Computed values

1. CaPd2Zn10 (space group Fmmm): r2SCAN meta-GGA colour CIELAB (L*) 89, colour CIELAB (a*) 1, colour CIELAB (b*) 7, colour CIELAB (C*) 7